Calculated properties

Within r2SCAN, Hf10ZrTiSn4Ge2 (Imm2, No. 44) is found to have a cell volume V of 751.1 Å³, a number of formula units Z of 2 and a volume per atom of 20.86 Å³.
Within r2SCAN+D3(BJ)-ATM, CaSnO3 (R-3) is found to have a cell volume V (hexagonal axes, 30 atoms) of 398.2 Å³ and a volume per atom of 13.27 Å³.
Sr2CuPd3P4 (P-4m2, No. 115) was studied in PET-OMat-S (machine-learned potential), where its cell volume V equals 181.7 Å³, its number of atoms in the cell equals 10 and its volume per atom equals 18.17 Å³.
Within r2SCAN, 2H-CuAlO2 (P63/mmc) is found to have a cell volume V (8 atoms) of 79.20 Å³ and a volume per atom of 9.900 Å³.
Within PET-OMAD-S (machine-learned potential), SnSi4 (C2/m, No. 12) is found to have a cell volume V of 449.4 Å³ and a number of formula units Z of 4.
Within r2SCAN, Bi5Sb3 (R3m) is found to have a cell volume V (hexagonal axes, 24 atoms) of 839.3 Å³.
Mg(SH)I (P63mc) was studied in r2SCAN+rVV10, where its cell volume V (8 atoms) equals 181.4 Å³.
Within r2SCAN, MgCuSn2P4 (I-4, No. 82) is found to have a cell volume V of 368.5 Å³, a number of formula units Z of 2 and a volume per atom of 23.03 Å³.